PbCuAsO4 (P-1) | r²SCAN | isochoric molar heat capacity at 50 K: 42.0 J/(mol K) | isochoric molar heat capacity at 100 K: 75.6 J/(mol K) | isochoric molar heat capacity at 200 K: 113.4 J/(mol K) | isochoric molar heat capacity at 298 K: 135.1 J/(mol K) | isochoric molar heat capacity at 600 K: 161.0 J/(mol K) | isochoric molar heat capacity at 1000 K: 169.4 J/(mol K)